Calculated properties

r2SCAN+rVV10 gives amorphous Sn73In27 oxide (remark: a learned potential made the glass) a mass per unit volume of 6.750 g/cm3, a Young's modulus E of 124.051 GPa, a cation coordination number (mean) of 5.901, a bond length averaged over all bonds of 2.097 Å and an energy of formation ΔE_f of -1.759 eV atom⁻¹. r²SCAN predicts that Sr2YInS5 (Cmc21) has a crystal density of 4.07 g/cm3.